Calculated properties

Q: What does r²SCAN and HSE06 give for AgCs2F4 [#64]?
A: The high-frequency dielectric constant is 2.66, the ionic part of the relative permittivity is 4.38, the refractive index n is 1.63, the birefringence δ is 0.025, the normal-incidence reflectivity from ε∞ is 0.057 and the electronic polarizability is 12.6 Å³ per formula unit.

Task: estimate the r²SCAN and r²SCAN+rVV10 result for ZnInGaTe2Se2 [P1].
Answer: high-frequency dielectric constant 7.80, ionic part of the relative permittivity 3.10, refractive index n 2.79, birefringence δ 0.099, normal-incidence reflectivity from ε∞ 0.224 and electronic polarizability 33.3 Å³ per formula unit

Q: What does r²SCAN and r²SCAN+rVV10 give for BaTeSe3 [#62]?
A: The high-frequency dielectric constant is 8.04, the refractive index n is 2.83, the birefringence δ is 0.135, the normal-incidence reflectivity from ε∞ is 0.229, the electronic polarizability is 26.1 Å³ per formula unit and the highest polar LO phonon frequency is 238 1/cm.

Q: What does HSE give for TaCuK2Se4 [#70]?
A: The high-frequency dielectric constant is 4.54, the refractive index n is 2.13, the birefringence δ is 0.300, the normal-incidence reflectivity from ε∞ is 0.131 and the electronic polarizability is 29.4 Å³ per formula unit.

Q: What does HSE give for Nb3LaO9 [#5]?
A: The high-frequency dielectric constant is 4.83, the refractive index n is 2.20, the birefringence δ is 0.054, the normal-incidence reflectivity from ε∞ is 0.140 and the electronic polarizability is 24.7 Å³ per formula unit.

Task: estimate the HSE result for pyrochlore lutetium titanate [#227].
Answer: high-frequency dielectric constant 4.91, refractive index n 2.22, birefringence δ 0.000, normal-incidence reflectivity from ε∞ 0.143 and electronic polarizability 16.9 Å³ per formula unit

Task: estimate the HSE result for Y2Mo4O15 [P21/c].
Answer: high-frequency dielectric constant 3.26, refractive index n 1.81, birefringence δ 0.048, normal-incidence reflectivity from ε∞ 0.083 and electronic polarizability 34.3 Å³ per formula unit

Task: estimate the HSE result for Sb2O6S [#18].
Answer: high-frequency dielectric constant 3.48, refractive index n 1.87, birefringence δ 0.133, normal-incidence reflectivity from ε∞ 0.091 and electronic polarizability 14.5 Å³ per formula unit